{"formula": "InGa2Al3N6", "sg": "Cm", "xc": "PBEsol", "unit cell volume (24 atoms) [Å³]": 275.7}
{"formula": "CsSbO3", "sg": "R-3", "xc": "r2SCAN", "unit cell volume (hexagonal axes, Z = 6) [Å³]": 597.9, "volume per atom [Å³]": 19.93}
{"formula": "In3Se2S2", "sg": "C2/m, monoclinic", "xc": "HSE06", "unit-cell volume [Å³]": 335.7, "number of formula units Z": 2}
{"formula": "Hf3AlB8", "sg": "P6/mmm, hexagonal", "xc": "PBEsol", "cell volume V [Å³]": 113.2, "number of atoms in the cell": 12, "volume per atom [Å³]": 9.431}
{"formula": "ZnPtO2", "sg": "Pbcm", "xc": "r2SCAN", "cell volume V (16 atoms) [Å³]": 191.2}
{"formula": "In2AlGaTe4", "sg": "I-42m, tetragonal", "xc": "PBEsol", "conventional cell volume [Å³]": 471.6, "number of formula units Z": 2}
{"formula": "PbScO2F", "sg": "P21/m, monoclinic", "xc": "r2SCANh", "volume of the conventional unit cell [Å³]": 154.5, "number of atoms in the cell": 10}
{"formula": "BiAsTe2S", "sg": "P3m1, trigonal", "xc": "r2SCAN+D4", "volume of the conventional unit cell (Z = 1) [Å³]": 146.0}
{"formula": "layered LiCoO2", "xc": "PET-MAD-S 1.6+D3(BJ) (machine-learned potential)", "volume of the unit cell (hexagonal axes, 12 atoms) [Å³]": 94.47, "volume per atom [Å³]": 7.872}
{"formula": "InGaAl2N4", "sg": "P-42m, tetragonal", "xc": "PBEsol", "unit cell volume (8 atoms) [Å³]": 94.68}
{"formula": "Ni3B2", "sg": "C2/m, monoclinic", "xc": "MACE-MPA-0 (machine-learned potential)", "unit cell volume (10 atoms) [Å³]": 86.11}
{"formula": "Ge5C3", "sg": "I-42m, tetragonal", "xc": "r2SCAN", "conventional cell volume [Å³]": 228.3, "number of atoms in the cell": 16}